Simulation summary

Task: estimate the HSE06+SOC result for electrons in TlHgCl3 (Pnma).
Answer: peak relaxation-time-normalized power factor at room temperature 8.6 ×10¹⁰ W/(m K² s), peak relaxation-time-normalized power factor at 600 K 16 ×10¹⁰ W/(m K² s) and peak relaxation-time-normalized power factor at 900 K 20 ×10¹⁰ W/(m K² s)

Q: What does r2SCAN+SOC give for hole-type charge carriers in scandium(III) telluride (R-3, no. 148) (remark: The undoped crystal's own electrons and holes change the coefficient by 10 μV/K or more up to 10¹⁸ per cm³ at 300 K, up to 10¹⁹ at 600 K and up to 10²⁰ at 900 K, and the second set's often at heavier doping and lower temperature too. Those values hang on the gap, and on giving electrons and holes the same relaxation time. r2SCAN usually makes a gap too narrow. HSE06 gives these bands a gap of 0.56 eV)?
A: The peak relaxation-time-normalized power factor at room temperature is 3.3 ×10¹⁰ W/(m K² s), the peak relaxation-time-normalized power factor at 600 K is 9.1 ×10¹⁰ W/(m K² s) and the peak relaxation-time-normalized power factor at 900 K is 16 ×10¹⁰ W/(m K² s).